Computed values

- Sc₄Pt₂Ag (R3̄m, no. 166): DFT-r2SCAN asymmetry parameter η of the Ag EFG tensor 0.00
- Na2VO3 (Cmc21), temperature: 300: Boltzmann equation in r2SCAN+U (remark: without scattering by spins) r2SCAN+U BTE lattice thermal conductivity κ_lat at room temperature, averaged over x, y and z 3.38 W m⁻¹ K⁻¹, smallest principal value of the r2SCAN+U lattice thermal conductivity tensor at room temperature 2.68 W m⁻¹ K⁻¹, lattice thermal conductivity anisotropy κ_max/κ_min at room temperature (r2SCAN+U) 1.7
- Hf₃N₂ (P3̄m1, no. 164): DFT-r2SCAN plasma frequency 3.55 eV, r.m.s. Fermi speed 3.60 ×10⁵ m/s, resistivity–mean free path product (ρλ) 15.0 ×10⁻¹⁶ Ω m², lowest free-carrier plasma energy 3.38 eV, maximum Drude plasma frequency 3.63 eV, product of resistivity and electron mean free path along the most favourable axis 14.5 ×10⁻¹⁶ Ω m²
- CsPrS₂ (R3̄m, no. 166), zirconium on the praseodymium site (ZrPr): r2SCAN+rVV10 with HSE06 band edges (remark: further charges may be stable) zero-phonon energy for hole capture at a centre of charge 0 2.67 eV, reorganisation energy λ for hole capture by a centre of charge 0 0.33 eV, average phonon energy for hole capture in charge state 0 31 meV, lower bound on the HR factor for hole capture at charge 0 10.4, classical NMP hole-capture barrier (initial charge state 0) 4.21 eV, luminescence band maximum for radiative capture of a hole by the defect with charge 0 2.34 eV
- CsAsS₃ (P2₁, no. 4): DFT-HSE06 theoretical band gap Eg 2.85 eV
- CuMgO₂ (Cmme, no. 67): GW (G0W0@r2SCAN) quasiparticle renormalization factor Z at the VBM 0.65, quasiparticle weight at the conduction band minimum 0.60
- MnFe₂Ni (I4/mmm, no. 139): DFT-r2SCAN Mn 3d projected DOS at the Fermi level (states/eV per Mn atom) 0.43, Fe 3d projected DOS at the Fermi level (states/eV per Fe atom) 0.63, Ni 3d projected DOS at the Fermi level (states/eV per Ni atom) 0.56
- KScTe₂ (P6₃/mmc, no. 194): BEEF-vdW theoretical min. direct gap 1.367 eV